{"formula": "Cu6Eu2P5", "sg": "I4/mmm", "xc": "r²SCAN", "density of states at the Fermi level [per eV per atom]": 0.23}
{"formula": "tin(IV) oxide", "sg": "P42/nmc", "xc": "HSE", "calculated density [g/cm^3]": 7.335, "average nearest-neighbor distance ⟨dNN⟩ [Å]": 2.010, "cell parameter a [Å]": 3.540, "lattice constant c [Å]": 5.446, "average distance between Sn and its 4 nearest neighbours [Å]": 2.010, "expt.": "SnO2 (cassiterite, P42/mnm): density = 7 g/cm³ (synthetic)"}
{"formula": "Ru3FeZr4", "sg": "P4/mmm", "xc": "r²SCAN", "molecular-field ordering temperature [K]": 624, "Curie–Weiss temperature [K]": 622}
{"formula": "SnCa3", "sg": "P63/m", "xc": "r2SCAN+D3(BJ)", "ΔEf [eV atom⁻¹]": -0.56}
{"formula": "Ru5MoTi6", "sg": "Immm", "xc": "r²SCAN", "ΔEf [eV atom⁻¹]": -0.71}
{"formula": "SnSrCl6", "sg": "Fm-3m", "xc": "HSE", "lowest optical phonon frequency at Γ (imaginary shown as negative) [cm^-1]": -44.05}
{"formula": "Zn2Ca2Ba", "sg": "Cmmm", "xc": "r²SCAN", "lowest optical phonon frequency at Γ (imaginary shown as negative) [cm^-1]": 52.78}
{"formula": "Cu4W", "sg": "C2/m", "xc": "MACE-MPA-0 (machine-learned potential)", "remark": "doubtful", "cell volume per atom [Å^3/atom]": 13.1}
{"formula": "GeSSe", "sg": "P3m1", "case": "on the lattice of HfSSe", "xc": "HSE06+D3(BJ)", "theoretical minimum direct energy gap [eV]": 1.139}
{"formula": "InPdTi2", "sg": "P21/m", "xc": "r²SCAN", "bulk modulus B [GPa]": 126}
{"formula": "UPdCl6", "sg": "C2/m", "xc": "r2SCAN+rVV10 shifted to the HSE06 gap", "RI (589 nm, ⊥ bc plane)": 4.20, "refractive index at 589 nm for light polarized along c": 0.22, "b-axis refractive index at 589 nm": 2.11}
{"formula": "NpNa2Rb3O6", "sg": "C2/m", "xc": "r²SCAN", "cell volume per atom [Å^3/atom]": 16.8}